DFT results

NaZnCo2F8 in Cmmm
functional: HSE06
max abs(m) in Co atomic spheres: 2.94 μB
max abs(m) in F atomic spheres: 0.13 μB

tetragonal Cs2AuF6 in #139
functional: HSE06
max abs(m) in Au atomic spheres: 0.41 μB
max abs(m) in F atomic spheres: 0.14 μB

cubic CuPd2O4 in #227
functional: HSE06
max abs(m) in Pd atomic spheres: 0.37 μB

triclinic NiV(BO3)2 in #2
functional: HSE06
max abs(m) in Ni atomic spheres: 1.73 μB
max abs(m) in V atomic spheres: 0.82 μB

rhombohedral RbNa2VCl6 in #146
functional: HSE06
max abs(m) in V atomic spheres: 1.77 μB

NaTiSe2 in R-3m
functional: HSE06
max abs(m) in Ti atomic spheres: 0.86 μB

orthorhombic BaMoOF4 in #57
functional: HSE06
max abs(m) in Mo atomic spheres: 1.08 μB

monoclinic BaGa(PO4)2 in #12
functional: HSE06
max abs(m) in O atomic spheres: 0.26 μB